Simulation summary

With r2SCAN, we obtain for InGa3N4 (P6_3mc) a volume of the unit cell of 197.3 Å³ and a number of formula units Z of 2.
With MS2, we obtain for delafossite CuCrO2 a unit cell volume (hexagonal axes) of 129.5 Å³ and a number of formula units Z of 3.
With r2SCAN, we obtain for ordered Cd0.25Zn0.75Se0.25Te0.75 (Amm2) a volume of the conventional unit cell (16 atoms) of 457.9 Å³ and a volume per atom of 28.62 Å³.
Calculations on CdZn3Sn4N8 (P-4m2) with r2SCAN+rVV10 yield a unit cell volume of 221.6 Å³ and a number of formula units Z of 1.
Calculations on RbSiON (Pca2_1) with r2SCAN yield a volume of the unit cell (Z = 4) of 233.3 Å³.
Calculations on LaPdAl (P-6m2) with HSE06 yield a volume of the unit cell (3 atoms) of 70.92 Å³.
With HSEsol, we obtain for MgCdSi2P4 (Pc) a unit-cell volume (16 atoms) of 331.5 Å³.
With PET-MAD-S 1.6 (machine-learned potential), we obtain for CsIrTe2 (P63/mmc) a unit-cell volume of 248.8 Å³ and a number of formula units Z of 2.
With r2SCAN, we obtain for VOsB4 (P63/mmc) a cell volume of 103.0 Å³ and a number of atoms in the cell of 12.
Calculations on NbSeCl (P-3m1) with r2SCAN+rVV10 yield a volume of the conventional unit cell of 125.2 Å³ and a number of atoms in the cell of 6.
Calculations on FeRh4AgGa2 (P4/mmm) with r2SCAN yield a volume of the conventional unit cell (8 atoms) of 112.1 Å³.
With r2SCAN, we obtain for LaScPt2Zn2 (P-3m1) a volume of the conventional unit cell of 118.1 Å³ and a number of formula units Z of 1.
Calculations on CaPbZrTiO6 (Amm2) with PBEsol yield a volume of the unit cell (40 atoms) of 516.8 Å³ and a volume per atom of 12.92 Å³.
With MACE-MPA-0 (machine-learned potential), we obtain for WRu6Al5 (Cmmm) a volume of the unit cell (Z = 2) of 333.2 Å³.
With PBEsol, we obtain for Ba2UCuS6 (Fm-3m) a unit cell volume (40 atoms) of 926.2 Å³.
Calculations on Pb3Hg2ZnTe6 (P3m1) with PBE yield a cell volume of 483.9 Å³ and a number of atoms in the cell of 12.
With LDA, we obtain for SnCuO2 (P4mm) (remark: doubtful: it relaxed to a cell whose proportions differ from the given one's by over 8%) a cell volume of 54.16 Å³ and a number of formula units Z of 1.
Calculations on AgScS2 (I-42d) with HSE06 yield a conventional cell volume of 391.6 Å³, a number of atoms in the cell of 16 and a volume per atom of 24.47 Å³.
With PBE, we obtain for Dy5Mn9As7 (P-6) a unit cell volume of 353.2 Å³, a number of formula units Z of 1 and a volume per atom of 16.82 Å³.
With PBEsol, we obtain for Sc4TiSe3 (Cmmm) (remark: not the ground state) a unit cell volume (16 atoms) of 324.9 Å³.
With revPBE+D3(BJ), we obtain for MgAgCdSn (F-43m) a unit-cell volume of 330.9 Å³ and a number of atoms in the cell of 16.
Calculations on Ni2Pd6Te (I4/mmm) with r2SCAN yield a conventional cell volume (36 atoms) of 549.0 Å³.
Calculations on Na2PdTeS (Cm) with rev-vdW-DF2 yield a unit cell volume of 243.4 Å³ and a number of atoms in the cell of 10.
Calculations on PtNiCuAl3 (P4mm) with HSE06 yield a unit cell volume of 78.90 Å³, a number of formula units Z of 1 and a volume per atom of 13.15 Å³.